Calculated properties

Zr4ZnGaN2 (space group #187); r²SCAN; Re(ε) at 633 nm: 0.44; imaginary relative permittivity (2nk) at 633 nm: 18
MgZn7S8 (space group #156), neutral zinc-site vacancy (site 1 of 3), calculated in a cell of 32 atoms; N12; computed largest Eg near the Fermi energy: 2.757 eV; computed energy gap between occupied and unoccupied states: 0.000 eV
CaMnInCl5 (space group #15); r2SCAN with spin–orbit coupling; MCA constant: 0.012 MJ/m³; anisotropy energy E_ani: 0.017 meV per magnetic atom
Ru2GaAl (space group #123); r²SCAN; absorption cross section per unit volume of a small sphere in water from 400 to 700 nm: 24 μm²/μm³; absorption cross section per unit volume of a small sphere in water from 700 to 1350 nm: 3.9 μm²/μm³